Simulation summary

Ba2CrO3F (space group P4/nmm) was studied in r2SCAN+U, where its bulk modulus equals 95 GPa. Within r2SCAN, CaMg2Au2Al2 (space group R-3m) is found to have a bulk modulus of 64 GPa. La2Ru2CP2 (space group C2/m) was studied in r2SCAN, where its bulk modulus equals 127 GPa. BaCuCr2O8 (space group P-1) was studied in r2SCAN, where its bulk modulus equals 51 GPa. Within r2SCAN, CaFe2Ni3 (space group P6/mmm) is found to have a bulk modulus of 129 GPa. Within r2SCAN, MnZn6Ga2 (space group C2/m) is found to have a bulk modulus of 82 GPa. Ba2AuZn2 (space group C2/m) was studied in r2SCAN, where its bulk modulus equals 29 GPa. Hf2Zr2Os2PdPtSb4 (space group R3m) was studied in r2SCAN, where its bulk modulus equals 151 GPa.